First-principles data

We ran r2SCAN on Sc3Co2NiSn3 (space group P-62m) and found that its Fermi-level DOS projected onto Sc 3d orbitals (per eV per Sc atom) is 0.50, its Fermi-level DOS projected onto Co 3d orbitals (per eV per Co atom) is 0.59, its Fermi-level DOS projected onto Ni 3d orbitals (per eV per Ni atom) is 0.17, its Fermi-level DOS projected onto Sn 5s orbitals (per eV per Sn atom) is 0.009 and its Fermi-level DOS projected onto Sn 5p orbitals (per eV per Sn atom) is 0.20.

We ran r2SCAN on ScFe2 (space group Fd-3m, cubic) and found that its Fermi-level DOS projected onto Sc 3d orbitals (per eV per Sc atom) is 0.49 and its Fermi-level DOS projected onto Fe 3d orbitals (per eV per Fe atom) is 0.50.

When CrFe2Ir (space group I-4m2, tetragonal) is calculated with r2SCAN, the Fermi-level DOS projected onto Cr 3d orbitals (per eV per Cr atom) is 0.47, the Fermi-level DOS projected onto Fe 3d orbitals (per eV per Fe atom) is 0.62 and the Fermi-level DOS projected onto Ir 5d orbitals (per eV per Ir atom) is 0.28.

We ran r2SCAN on BaIn2GaGe (space group Imm2, orthorhombic) and found that its Fermi-level DOS projected onto Ba 5d orbitals (per eV per Ba atom) is 0.20, its Fermi-level DOS projected onto In 5s orbitals (per eV per In atom) is 0.049, its Fermi-level DOS projected onto In 5p orbitals (per eV per In atom) is 0.15, its Fermi-level DOS projected onto Ga 4s orbitals (per eV per Ga atom) is 0.079, its Fermi-level DOS projected onto Ga 4p orbitals (per eV per Ga atom) is 0.22 and its Fermi-level DOS projected onto Ge 4s orbitals (per eV per Ge atom) is 0.036.